Simulation summary

Q: What does mBEEF give for tetragonal FeNi3 (I4/mmm, no. 139)?
A: The magnetic moment is 5.08 μB per formula unit.

Task: estimate the r2SCAN meta-GGA result for hexagonal Mn3Fe3Ge2B (P-62m, no. 189).
Answer: M_tot per f.u. 15.90 μB

Q: What does r²SCAN+rVV10 give for monoclinic Ca3B2O4F4 (C2, no. 5)?
A: The total spin moment per formula unit is 0.00 μB.

Q: What does r²SCAN+rVV10 give for orthorhombic Na2PtO2 (Immm, no. 71)?
A: The M_tot per f.u. is 0.00 μB.

Task: estimate the r²SCAN+rVV10 result for MgCd2As2 (I41/acd).
Answer: total spin moment 0.00 μB per formula unit

Q: What does r²SCAN+rVV10 give for orthorhombic (HCl)(HI)2 (Cmc2_1, no. 36)?
A: The total magnetic moment is 0.00 μB/formula unit.

Task: estimate the r2SCAN meta-GGA result for tetragonal Cs2MgH4 (I4/mmm, no. 139).
Answer: total magnetic moment 0.00 μB per formula unit

Task: estimate the r²SCAN+rVV10 result for cubic Cd30SiSe32 (P-43m, no. 215).
Answer: M_tot per f.u. 0.00 μB

Task: estimate the r²SCAN+rVV10 result for cubic Sc3CdN (Pm-3m, no. 221).
Answer: total magnetic moment 0.00 μB/formula unit

Task: estimate the r²SCAN+rVV10 result for B2 CsF.
Answer: magnetic moment per formula unit 0.00 μB

Q: What does r2SCAN meta-GGA give for hexagonal Cr4SnGeN2 (P-6m2, no. 187)?
A: The total spin moment per formula unit is 0.00 μB.

Task: estimate the HSE12 result for trigonal HfVSn2S8 (P3m1, no. 156) (remark: another spin order may be lower).
Answer: total spin moment per formula unit 1.00 μB

Q: What does OFR2 give for Co3Cu (P4/mmm) (remark: another spin order may be lower)?
A: The net magnetic moment is 5.04 μB/formula unit.

Q: What does r2SCAN meta-GGA give for orthorhombic Rb2O2 (Immm, no. 71)?
A: The net magnetic moment is 0.00 μB/formula unit.

Task: estimate the DFT (PBEsol) result for tetragonal LaPdSi (I4_1md, no. 109).
Answer: total spin moment 0.00 μB per formula unit

Q: What does HSE06 hybrid DFT give for orthorhombic ScMnFe2Co2 (Imm2, no. 44) (remark: doubtful: it relaxed to a cell whose proportions differ from the given one's by over 8%; another spin order may be lower)?
A: The net moment is 12.50 μB/formula unit.

Q: What does DFT (PBE) give for CoPS (Pca21)?
A: The magnetic moment is 0.00 μB/formula unit.

Q: What does r2SCAN meta-GGA give for Co3OsIr2 (Amm2)?
A: The magnetic moment per formula unit is 5.27 μB.

Task: estimate the r2SCAN meta-GGA result for tetragonal Na2ZnSnS4 (I-42m, no. 121).
Answer: total spin moment 0.00 μB per formula unit

Q: What does DFT-LDA give for tetragonal RhCo (P4/mmm, no. 123)?
A: The magnetic moment is 1.52 μB per formula unit.

Task: estimate the r2SCAN meta-GGA result for Sr3U2N6 (C2/m).
Answer: total magnetic moment 0.00 μB per formula unit

Task: estimate the r2SCAN meta-GGA result for cubic Rh31Zn (Pm-3m, no. 221).
Answer: total spin moment 0.00 μB per formula unit

Q: What does DFT (PBEsol) give for Sc2IrCo (P4/mmm)?
A: The net moment per formula unit is 0.24 μB.

Q: What does r2SCAN meta-GGA give for tetragonal Y2FeO4 (I4/mmm, no. 139) (remark: another spin order may be lower)?
A: The total spin moment is 3.34 μB/formula unit.

Task: estimate the HSE06+D3 result for Ge2TeI2 (R-3m).
Answer: total magnetic moment 0.00 μB/formula unit

Q: What does r²SCAN+rVV10 give for LiBaBi (P63/mmc)?
A: The magnetic moment per formula unit is 0.00 μB.

Task: estimate the r²SCAN+rVV10 result for tetragonal Co3Rh5 (P4/mmm, no. 123).
Answer: magnetic moment 9.73 μB per formula unit

Task: estimate the DFT (PBE) result for MnFeNi6 (P4/mmm).
Answer: magnetic moment 9.96 μB per formula unit

Q: What does r2SCAN meta-GGA give for tetragonal Ca2RuTaO6 (I4/m, no. 87) (remark: another spin order may be lower)?
A: The magnetic moment per formula unit is 1.0 μB.

Q: What does HSE06 hybrid DFT give for orthorhombic Ba2ZnSb2 (Ibam, no. 72)?
A: The magnetic moment is 0.00 μB per formula unit.

Task: estimate the r2SCAN meta-GGA result for tetragonal Mn2HgF6 (P4_2/mnm, no. 136).
Answer: net moment 0.00 μB/formula unit

Q: What does r2SCAN meta-GGA give for HfNbV4 (F-43m) (remark: the magnetic order is undecided)?
A: The net magnetic moment is 1.84 μB/formula unit.